Compound; Symmetry; Method; Result
orthorhombic Ga8Ir3Tb3; Immm; r2SCAN; "d_NN(Ga–Ga) 2.54 Å; shortest Ir–Ga bond length 2.54 Å; shortest Tb–Ir bond length 2.96 Å; shortest Tb–Ga bond length 3.02 Å"
KTlSnSe2; C2/m; r2SCAN+rVV10; "shortest Sn–Se bond length 2.63 Å; shortest Tl–Se bond length 3.00 Å; shortest K–Se bond length 3.26 Å"